Q: What does HSE06 + SOC give for holes in CaTiS3 [Pnma]?
A: The largest ratio of power factor to scattering time at 300 K with a thermopower of at least 100 μV/K in magnitude is 4.0 ×10¹⁰ W/(m K² s) and the largest ratio of power factor to scattering time at 600 K with a thermopower of at least 100 μV/K in magnitude is 20 ×10¹⁰ W/(m K² s).